Calculated properties

DFT-PBEsol predicts that CeN [Fm-3m] has a cell volume (8 atoms) of 124.2 Å³ and a volume per atom of 15.52 Å³.
PET-OMATPES (a learned potential that was trained on r²SCAN), at its own relaxed structure and not DFT's gives CeIn3 [Pm-3m] a cell volume (4 atoms) of 103.8 Å³.
DFT-PBEsol gives Y3Pd4 [R-3] a cell volume (hexagonal axes, 42 atoms) of 837.1 Å³.
DFT-r2SCAN gives beta-ZrSi a cell volume of 141.0 Å³ and a number of atoms in the cell of 8.
DFT-PBEsol predicts that InGa6Sb5As2 [R3m] has a cell volume (hexagonal axes, 42 atoms) of 1163 Å³.
r²SCAN+rVV10 predicts that K2BaUSe4 [P2/m] has a cell volume (8 atoms) of 260.4 Å³ and a volume per atom of 32.55 Å³.
DFT-HSE06 gives Cs4KCuO2Te [P4/mmm] a cell volume of 329.1 Å³ and a number of formula units Z of 1.
PET-MAD-S 1.6 (machine-learned potential) predicts that TiWAl6 [P4/mmm] has a cell volume (8 atoms) of 120.9 Å³.
r²SCAN+rVV10 gives Ag3RhHfO5 [P-1] a cell volume of 518.4 Å³, a number of formula units Z of 4 and a volume per atom of 12.96 Å³.
PET-OMAD-S (machine-learned potential) predicts that W2IrNi [P4/mmm] has a cell volume (4 atoms) of 55.58 Å³.
DFT-r2SCAN predicts that SrLa2SnO6 [R3] has a cell volume (hexagonal axes, 30 atoms) of 471.8 Å³.
r²SCAN-L predicts that TiMoCAs [P63mc] has a cell volume (8 atoms) of 106.5 Å³ and a volume per atom of 13.31 Å³.
N12 predicts that IrGa4Al [I4/mcm] has a cell volume (24 atoms) of 386.0 Å³ and a volume per atom of 16.08 Å³.
mBEEF predicts that Cd3SnSe4 [I-42m] has a cell volume of 503.9 Å³ and a number of atoms in the cell of 16.
SevenNet-l3i5 (machine-learned potential) gives Sr2OSe [Cmcm] a cell volume (16 atoms) of 417.8 Å³.
PBE+D3 predicts that NaInSe2 [R-3m] has a cell volume (hexagonal axes, 12 atoms) of 283.3 Å³ and a volume per atom of 23.61 Å³.